Simulation summary

Crystal; Symmetry; Method; Remark; Result
CuSnTaS5; P21/m; r2SCAN; or more; "heaviest principal electron mass 50 m_0; maximum eigenvalue of the hole effective-mass tensor 50 m_0"
TlPb2Nb3O10; No. 26; r2SCAN; or more; heaviest principal electron mass 50 m_0